Calculated properties

| Formula | Space group | Theory | Result |
|---|---|---|---|
| calcite-type scandium orthoborate | - | r2SCAN+rVV10 | cell volume V (hexagonal axes) 298.2 Å³; number of formula units Z 6 |
| Pt2Al | Pnma | MEAM (force field) | cell volume 173.7 Å³; number of atoms in the cell 12; volume per atom 14.48 Å³ |